Simulation summary

We ran r2SCAN, harmonic on LiTlO2 (I41/amd) (element: Li) and found that its upper bound over lower bound of the lowest forbidden phonon frequency range (DFT-r2SCAN, 1 if there is none) is 1, its E_ZPE (r2SCAN) is 44.1 meV per atom, its entropy of lattice vibrations at 298 K at the r2SCAN level is 117.2 J/(mol K), its Li phonon band center from r2SCAN is 225 cm⁻¹ and its average force constant of the Li atoms from the r2SCAN meta-GGA is 25 N/m.
When AsSeI (P3m1) is calculated with r2SCAN+rVV10, harmonic, the upper bound over lower bound of the lowest forbidden phonon frequency range (DFT-r2SCAN, 1 if there is none) is 1, the E_ZPE (r2SCAN) is 20.3 meV per atom, the entropy of lattice vibrations at 298 K at the r2SCAN level is 132.0 J/(mol K) and the harmonic phonon specific heat C_ph at 298 K using the r2SCAN functional is 72.9 J/(mol K).